DFT results

formula & space group & system & method & remark & result \\
\hline
triclinic F$_2$OV & P1, #1 & (010) face, F-terminated, with F and V$_2$OF beneath, from the bulk band edges & hybrid DFT (HSE06) & - & surface EA 5.5 eV \\
orthorhombic O$_8$Se$_3$Te & Ama2, #40 & under uniaxial strain of -3% in the [010] direction & r2SCAN+D3(BJ) & - & min. optical phonon freq. at Γ (imag. as negative) 33.44 cm⁻¹ \\
cubic CdSe (110) covered by AgGaTe$_2$ (110) & - & - & r2SCAN+rVV10 with dielectric-dependent hybrid r2SCAN band edges & not checked against measurements & valence band step from CdSe to AgGaTe$_2$ 1.07 eV; conduction band step from CdSe to AgGaTe$_2$ 0.47 eV \\
orthorhombic B$_2$C$_6$Ca & Fmm2, #42 & T = 600 K & DFT (r2SCAN) & - & κ$_{ph}$ 41 W/(m·K); isotopically pure lattice thermal conductivity 44 W/(m·K); lattice thermal conductivity at a crystallite size of 100 nm 35 W/(m·K); thermal diffusivity due to phonons 15 mm²/s; isochoric volumetric heat capacity 2.69 MJ/(m³ K); heat-capacity-weighted anharmonic phonon linewidth as a percentage of frequency 1.6 \\
β-W (110)/Ca$_3$SnO (110) & - & - & r2SCAN+rVV10 with HSE06 band edges & this method failed a lab check: a barrier's change between two metals on one substrate & electron injection barrier 0.343 eV; hole injection barrier -0.102 eV \\
rhombohedral AsInMgTe & R3m, #160 & - & DFT (r2SCAN) & - & ΔE$_f$ -0.7 eV per atom \\
tetragonal Ca$_2$Mg$_2$Se$_5$Sn & I4mm, #107 & - & MACE-MPA-0 (machine-learned potential) & - & min. optical phonon freq. at Γ (imag. as negative) 31.14 cm⁻¹ \\
monoclinic BiPTe & C2/m, #12 & at a pressure of 1 GPa & HSE12 & - & theoretical bandgap 0.0 eV \\